DFT results

NpOS (P4/nmm, #129)
functional: DFT (PBEsol)
volume of the conventional unit cell: 92.40 Å³
number of atoms in the cell: 6
volume per atom: 15.40 Å³